Calculated properties

orthorhombic TmRuGe (Pnma) was studied in DFT-r2SCAN, where its electron-phonon resistivity at 300 K equals 68 micro-ohm cm.
Within DFT-PBEsol, Cu3Au-type MnPt₃ is found to have an electron-phonon resistivity at 300 K of 8 micro-ohm cm.
tetragonal IrCu₄Al₅ (P4/m) was studied in DFT-PBEsol, where its electron-phonon resistivity at 300 K equals 16 micro-ohm cm.
Within DFT-PBEsol, tetragonal Ti₃Zn₂Si (P4/mmm) (lattice fixed to that of Ti₃Zn₂Ga) is found to have an electron-phonon resistivity at 300 K of 33 micro-ohm cm.
Within DFT-PBEsol, TaAuAl (P4/nmm) is found to have an electron-phonon resistivity at 300 K of 28 micro-ohm cm.
Ta5Al3C (P63/mcm) was studied in PBEsol+SOC, where its electron-phonon resistivity at 300 K equals 69 micro-ohm cm.
tetragonal ScLa₂Y (I4̄m2) was studied in DFT-PBEsol (remark: doubtful), where its electron-phonon resistivity at 300 K equals 152 micro-ohm cm.
orthorhombic SmPtAl (Pnma) was studied in DFT-r2SCAN, where its electron-phonon resistivity at 300 K equals 53 micro-ohm cm.
Within DFT-PBEsol, hexagonal HfNi₂Ge (P6₃/mmc) is found to have an electron-phonon resistivity at 300 K of 27 micro-ohm cm.
rhombohedral BaIrNiAg (R3m) was studied in DFT-r2SCAN, where its electron-phonon resistivity at 300 K equals 20 micro-ohm cm.
Y2Sc2O (P4/mmm) was studied in DFT-r2SCAN, where its electron-phonon resistivity at 300 K equals 59 micro-ohm cm.
Within DFT-PBEsol, MgSc2Ir (Fm-3m) is found to have an electron-phonon resistivity at 300 K of 41 micro-ohm cm.
tetragonal ordered Ba₀.₅Ca₀.₅RhGe (P4mm) was studied in DFT-PBEsol, where its electron-phonon resistivity at 300 K equals 58 micro-ohm cm.
In experiments on SnAs (Fm-3m), the resistivity is 50 μΩ cm (298 K). rock-salt tin arsenide was studied in PBEsol+SOC, where its electron-phonon resistivity at 300 K equals 8 micro-ohm cm.
tetragonal Zr₂Pd₃Cu (P4mm) was studied in DFT-r2SCAN, where its electron-phonon resistivity at 300 K equals 11 micro-ohm cm.
Within DFT-r2SCAN, rhombohedral Ca₃Ni₆PdB₂ (R3̄m) is found to have an electron-phonon resistivity at 300 K of 19 micro-ohm cm.
Within DFT-PBEsol, hexagonal ScZr₃ (P6̄m2) is found to have an electron-phonon resistivity at 300 K of 69 micro-ohm cm.
trigonal ordered HfTa₁.₅Nb₀.₅C₃ (P3̄m1) was studied in DFT-PBEsol, where its electron-phonon resistivity at 300 K equals 22 micro-ohm cm.
tetragonal ZrNiP₂ (P4/nmm) was studied in DFT-r2SCAN, where its electron-phonon resistivity at 300 K equals 27 micro-ohm cm.